{"formula": "GeSb2Te4", "sg": "R3m", "xc": "rev-vdW-DF2", "conventional cell volume (hexagonal axes, Z = 3) [Å³]": 665.4, "volume per atom [Å³]": 31.69}
{"formula": "cubic Be₄O(SO₄)₃", "sg": "P4̄3m", "xc": "DFT (PBE)", "conventional cell volume (Z = 1) [Å³]": 344.8}
{"formula": "FeOF", "sg": "Cm", "xc": "HSE06 hybrid DFT", "conventional cell volume [Å³]": 267.1, "number of formula units Z": 8}
{"formula": "α-NbO2", "sg": "I41/a", "xc": "rev-vdW-DF2", "conventional cell volume (Z = 32) [Å³]": 1138, "volume per atom [Å³]": 11.85}
{"formula": "D022 titanium trialuminide", "xc": "DFT (PBEsol)", "conventional cell volume (Z = 2) [Å³]": 124.6}
{"formula": "hexagonal titanium aluminide", "sg": "P6̄m2", "xc": "MACE-MPA-0 (machine-learned potential)", "conventional cell volume [Å³]": 32.95, "number of formula units Z": 1}
{"formula": "tetragonal ZrSn₂GeO₈", "sg": "I4̄", "xc": "rigid-ion Morse (force field)", "conventional cell volume (Z = 2) [Å³]": 263.6, "volume per atom [Å³]": 10.98}
{"formula": "trigonal AgZn₂InSe₄", "sg": "P3m1", "xc": "r2SCAN+rVV10", "conventional cell volume (Z = 1) [Å³]": 179.8}
{"formula": "Mn3ScO6", "sg": "P1", "xc": "r2SCAN meta-GGA", "conventional cell volume (10 atoms) [Å³]": 104.2, "volume per atom [Å³]": 10.42}
{"formula": "spinel tin nitride", "sg": "Fd3̄m", "xc": "PET-OMat-S (machine-learned potential)", "conventional cell volume [Å³]": 763.1, "number of formula units Z": 8}
{"formula": "Fe9Ga", "sg": "P4/mmm", "xc": "r2SCAN meta-GGA", "conventional cell volume [Å³]": 119.4, "number of atoms in the cell": 10}
{"formula": "orthorhombic In₂SeS", "sg": "Pmn2₁", "xc": "r2SCAN+D4", "remark": "doubtful: it relaxed to a cell whose proportions differ from the given one's by over 8%", "conventional cell volume [Å³]": 203.6, "number of formula units Z": 2}
{"formula": "Pb3Sn2S5", "sg": "Immm", "xc": "DFT (PBEsol)", "conventional cell volume [Å³]": 497.7, "number of atoms in the cell": 20}
{"formula": "tetragonal cadmium telluride", "sg": "P4/nmm", "xc": "DFT (PBE)", "conventional cell volume (Z = 2) [Å³]": 143.4}
{"formula": "purple plague (Al2Au)", "sg": "Fm-3m", "xc": "rSCAN", "conventional cell volume [Å³]": 216.7, "number of formula units Z": 4}
{"formula": "ScSn2Bi3", "sg": "Pbam", "xc": "r2SCAN+rVV10", "conventional cell volume [Å³]": 2096, "number of atoms in the cell": 72}